DFT-PBEsol predicts that SC16 GaAs has a unit cell volume (Z = 8) of 332.8 Å³ and a volume per atom of 20.80 Å³. r2SCAN+rVV10 predicts that monoclinic Pt2AgSe4 in P2/m has a volume of the conventional unit cell of 307.6 Å³ and a number of atoms in the cell of 14. DFT (r2SCAN) gives tetragonal InPO4 in I-4 a volume of the conventional unit cell of 207.7 Å³, a number of formula units Z of 2 and a volume per atom of 17.31 Å³. DFT (r2SCAN) gives cubic InTi3O in Pm-3m a unit-cell volume (Z = 1) of 74.15 Å³ and a volume per atom of 14.83 Å³. DFT (r2SCAN) predicts that monoclinic AlIn3P4 in Pm has a cell volume V of 194.6 Å³ and a number of formula units Z of 1. PET-OMAD-S+D3(BJ) (machine-learned potential) gives monoclinic CdClI in P2_1/m a volume of the unit cell (6 atoms) of 171.9 Å³ and a volume per atom of 28.65 Å³. SevenNet-0 (machine-learned potential) predicts that TiMo in Pm-3m has a cell volume V (2 atoms) of 31.65 Å³. r2SCAN+rVV10 predicts that trigonal Re3Se4Te2 in P-3m1 has a volume of the unit cell (Z = 1) of 193.6 Å³. DFT-PBEsol gives Mg2Hg3OTe4 in R3m a volume of the unit cell (hexagonal axes, Z = 3) of 911.6 Å³. SCAN gives anti-CdCl2-type Cs2O in R-3m a unit cell volume (hexagonal axes) of 302.1 Å³ and a number of formula units Z of 3. DFT (r2SCAN) predicts that tetragonal ScY2ZnC in P4/mmm has a unit cell volume (Z = 1) of 107.6 Å³ and a volume per atom of 21.51 Å³. DFT (r2SCAN) gives orthorhombic Al2Co3B2 in Cmmm a unit cell volume of 134.1 Å³ and a number of formula units Z of 2.